DFT results

r2SCAN+rVV10 predicts that Tl2AcScTe4 (P2/m, No. 10) has an avg. Bader vol. (Tl) of 32.8 Å^3, an avg. Bader vol. (Sc) of 12.8 Å^3, an avg. Bader vol. (Ac) of 26.9 Å^3 and an avg. Bader vol. (Te) of 44.7 Å^3. r2SCAN meta-GGA gives tau-boride Ti3Co20B6 an avg. Bader vol. (Ti) of 9.0 Å^3, an avg. Bader vol. (Co) of 10.7 Å^3 and an avg. Bader vol. (B) of 7.6 Å^3.